Simulation summary

GGA-PBEsol gives MnIn (P4/mmm, no. 123) a C12 of 40.48 GPa, a C13 of 71.49 GPa, a C33 of 130.7 GPa, a C44 of 69.91 GPa, a highest spin magnetic moment among all atomic sites of 2.873 μB and a Poisson's ratio from the Hill-averaged bulk and shear moduli of 0.259.

r²SCAN gives NaLiAl4Si2O10(OH)2 (C2, no. 5) a density-of-states mass of conduction electrons of 0.47 m₀, an effective density of states for electrons at T = 300 K of 8e+18 cm⁻³, a CB1–CB2 separation of 0.31 eV, an effective mass (holes) of 31 m₀, a hole DOS mass mdh of 21 m₀ and a Nv at 300 K of 2.5e+21 cm⁻³.

r²SCAN with HSE06 band edges gives O vacancy in HoAsO4 (I41/amd) (remark: further charges may be stable; 4f levels left out) a trap level Et − Ev (+2/0) of 2.08 eV and a trap depth Ec − Et (+2/0) of 3.99 eV.

r²SCAN gives Ti2VZn (P4/mmm) a shear elastic modulus of 52.5 GPa, a modulus of elasticity of 137 GPa, a Poisson's coefficient ν of 0.31, a mass density of 5.61 g/cc, a hydrostatic bulk modulus of 120 GPa and a universal anisotropy index (5G_V/GR + KV/KR − 6) of 1.9.